Simulation summary

| Formula | Symmetry | System | measured | Theory | Remark | Result |
|---|---|---|---|---|---|---|
| CaAgCuSi2 | I-4m2 | (100) surface, 8.2 Å film | - | DFT (r2SCAN) | - | workfunction 3.95 eV |
| CePuH$_2$Br$_4$ | P$\bar{6}$m2, no. 187 | - | - | r2SCAN+rVV10 | - | net spin moment 0.75 μB per atom |
| Bi$_3$S$_4$ | C2/m, no. 12 | - | - | r2SCAN+rVV10 | - | G 8.2 GPa; Young modulus 23.2 GPa; Poisson ratio (ν) 0.42; D$_{calc}$ 6.47 g/cm³; incompressibility K 45.2 GPa; A^U 0.74 |
| CsAmW$_2$O$_8$ | C2/c, no. 15 | - | - | hybrid DFT (HSE06) | - | calculated band gap 3.33 eV |
| Ba$_5$La$_3$S$_8$ | R$\bar{3}$m, no. 166 | - | - | DFT (r2SCAN) | - | K$_0$ 58 GPa |
| Sr$_2$LaTaO$_6$ | C2/m, no. 12 | - | - | M06 | - | calculated min. direct gap 6.215 eV |
| Bi$_2$WO$_4$(TeO$_3$)$_2$ | C2/c, no. 15 | electrons | - | r2SCAN + SOC | - | Seebeck coefficient at room temperature and a carrier concentration of 1e+18 cm⁻³ -594 μV/K; Seebeck coefficient at room temperature and a carrier concentration of 1e+19 cm⁻³ -396 μV/K; Seebeck coefficient at room temperature and a carrier concentration of 1e+20 cm⁻³ -204 μV/K |
| corundum-type In$_2$S$_3$ | - | - | In2S3 (β, I41/amd): static permittivity = 13.5 (300 K, n-type) | HSEsol | - | low-frequency dielectric constant 17.9 |
| V4InGeN2 | P-6m2 | - | - | DFT (LDA) | - | electronic density of states near the Fermi level (within about 0.2 eV) 0.839 states/eV per atom |
| HfVGe | P4/nmm, no. 129 | - | - | DFT (r2SCAN) | - | 5d orbital population per Hf atom (occupied states) 3.1; E$_F$-referenced center of mass of the occupied Hf 5d partial DOS -2.19 eV; 3d orbital population per V atom (occupied states) 4.0; E$_F$-referenced center of mass of the occupied V 3d partial DOS -1.65 eV; 4s orbital population per Ge atom (occupied states) 1.3; E$_F$-referenced center of mass of the occupied Ge 4s partial DOS -9.46 eV |
| SrZrSe$_3$ | Pnma, no. 62 | - | - | HSE06+D3 | - | formation enthalpy -1.89 eV per atom |
| Ni$_5$GaSb | P4/mmm, no. 123 | - | - | DFT (r2SCAN) | - | average partial charge on nickel by Bader partitioning -0.13 e; average partial charge on gallium by Bader partitioning 0.44 e; average partial charge on antimony by Bader partitioning 0.21 e |
| ScHfZr$_2$ | P4/mmm, no. 123 | - | - | HISS+SOC | - | minimum optical phonon frequency ω$_{min}$ at the Γ point (imaginary modes negative) -124.9 cm^-1 |
| BaCuP | P6$_3$/mmc, no. 194 | holes | - | r2SCAN + SOC | The undoped crystal's own electrons and holes change the coefficient by 10 μV/K or more up to 10²⁰ per cm³ at 300 K, up to 10²¹ at 600 K and up to 10²¹ at 900 K, and the second set's often at heavier doping and lower temperature too. Those values, of which some even have their sign reversed, hang on the overlap, and on giving electrons and holes the same relaxation time. r2SCAN can close a real gap. HSE06 gives these bands no gap | Seebeck coefficient at 900 K and a carrier concentration of 1e+19 cm⁻³ 2 μV/K; Seebeck coefficient at 900 K and a carrier concentration of 1e+20 cm⁻³ 8 μV/K; Seebeck coefficient at 900 K and a carrier concentration of 1e+21 cm⁻³ 50 μV/K |
| LaIrP | I4$_1$md, no. 109 | - | - | DFT (r2SCAN) | - | temperature coefficient of resistivity at room temperature 0.36 % per K; 77 K resistivity 19 μΩ·cm; ρ$_{wire}$ (8 nm, 300 K, best of three axes) 110 μΩ·cm; current-weighted carrier mean free path ℓ (300 K) 2.1 nm; Drude momentum relaxation time at room temperature 4.8 fs; electronic heat conductivity λ$_e$ at room temperature by the Wiedemann–Franz–Lorenz law 7.3 W/m-K |
| Ba3Cu2Sb4 | C2/m | - | - | r2SCAN+rVV10 | - | maximum ρλ over the transport axes 131 ×10⁻¹⁶ Ω m² |
| φ-AgIn$_2$ | - | - | - | DFT (r2SCAN) | - | energy width ΔE of the hyperbolic window 0.00 eV; mean interband ε″ (800–2500 nm) 51 |
| TiPo3O8 | Ia-3 | - | - | hybrid DFT (HSE06) | - | ε$_{inf}$ 5.61; min. optical phonon freq. (Γ point) 56 cm^-1; highest zone-centre vibrational frequency including the LO shift 795 cm^-1 |
| Cu$_2$MgSiSeS$_3$ | Cm, no. 8 | holes | - | r2SCAN + SOC | - | Seebeck coefficient at room temperature and a carrier concentration of 1e+18 cm⁻³ 603 μV/K; Seebeck coefficient at room temperature and a carrier concentration of 1e+19 cm⁻³ 406 μV/K; Seebeck coefficient at room temperature and a carrier concentration of 1e+20 cm⁻³ 225 μV/K; Seebeck coefficient at room temperature and a carrier concentration of 1e+21 cm⁻³ 112 μV/K |
| Cd$_2$Zn$_2$TeSe$_3$ | C2, no. 5 | for T = 300 K | - | r2SCAN+rVV10 | - | lattice thermal conductivity 4.8 W/m-K; lattice thermal conductivity κ$_{pure}$ of isotopically pure material 4.9 W/m-K; lattice thermal conductivity at a crystallite size of 100 nm 2.4 W/m-K; lattice thermal diffusivity 3.2 mm²/s; volumetric specific heat at constant volume 1.49 MJ/(m³ K); heat-capacity-weighted anharmonic phonon linewidth as a percentage of frequency 1.9 |
| GaAs | - | beryllium incorporated on the gallium sublattice next to indium incorporated on the gallium sublattice | - | hybrid DFT (HSE06) | shallow levels aren't counted | sole stable charge state q -1 e |
| LaAlNpO$_6$ | P$\bar{3}$1c, no. 163 | - | - | r2SCAN+U | - | V/N 13.9 A^3/atom |
| Zr$_5$Pb$_3$Te | P6$_3$/mcm, no. 193 | - | - | DFT (r2SCAN) | - | calculated band gap 0.00 eV |
| trigonal SrSb$_2$O$_6$(10$\bar{1}$1) contacted by hexagonal YGa$_2$(0001) | - | - | - | r2SCAN+rVV10 with HSE06 band edges | this method failed a lab check: a barrier's change between two metals on one substrate | n-type Schottky barrier 0.222 eV; p-type Schottky barrier 4.63 eV |
| ZnTe | P63mc | In on Zn's site, site 2b at 1/3 2/3 0.75, in the growth that favours it most | - | r2SCAN+rVV10 with HSE06 band edges | - | E$_{form}$ at the VBM (q = +1) -0.61 eV; E$_{form}$ at the VBM (q = -1) 2.84 eV |
| KCuO | I4/mmm, no. 139 | -3% (001) biaxial strain | - | DFT (r2SCAN) | - | minimum optical phonon frequency ω$_{min}$ at the Γ point (imaginary modes negative) 53.32 cm^-1 |
| AuSn | Pnma | (210) surface, ending in AuSn over AuSn | - | DFT (r2SCAN) | - | workfunction 4.28 eV |
| Bi$_2$CuRuO$_6$ | P2$_1$/c, no. 14 | - | - | r2SCAN+U | - | magnitude of the Ru spin magnetic moment with spin-orbit coupling 1.36 μB |
| Ga$_2$Te$_3$ | Cc, no. 9 | - | Ga2Te3 (defect zinc blende, F-43m): thermal conductivity = 0.469 W/(m K) (lattice part) | Boltzmann equation in r2SCAN | - | relative coherence contribution to the lattice thermal conductivity at room temperature (BTE, r2SCAN) 1.81 %; anisotropy factor κ$_{lat}$(max)/κ$_{lat}$(min) at room temperature from the BTE with the r2SCAN meta-GGA 1.43; r2SCAN phonon thermal conductivity κ$_{ph}$ in the direction of poorest heat conduction at room temperature 2.67 W/m-K; average phonon broadening relative to mode frequency at room temperature from the BTE with the r2SCAN functional 1.10 %; directionally averaged lattice thermal conductivity κ$_L$ at room temperature from the r2SCAN phonon BTE 3.26 W/m-K |
| CuIF6 | P3m1 | - | - | PET-MAD-S 1.6 (machine-learned potential) | - | maximum zone-centre vibrational frequency of the computational cell 566.1 cm^-1; total energy with respect to the R$\bar{3}$-ordered phase 39.08 meV atom⁻¹ |
| P$_2$TeSe$_6$ | R3, no. 146 | holes | - | r2SCAN + SOC | The undoped crystal's own electrons and holes change the coefficient by 10 μV/K or more up to 10¹⁸ per cm³ at 900 K, and the second set's often at heavier doping and lower temperature too. Those values hang on the gap, and on giving electrons and holes the same relaxation time. r2SCAN usually makes a gap too narrow. HSE06 gives these bands a gap of 1.58 eV | (PF/τ)_max (300 K) 16 ×10¹⁰ W/(m K² s); (PF/τ)_max (600 K) 31 ×10¹⁰ W/(m K² s); (PF/τ)_max (900 K) 35 ×10¹⁰ W/(m K² s) |
| Zr$_3$NiIr$_2$GaAl$_2$(0 1 0) | Amm2, no. 38 | terminated by half a plane of Al over ZrNiGa | - | DFT (r2SCAN) | - | workfunction 4.17 eV |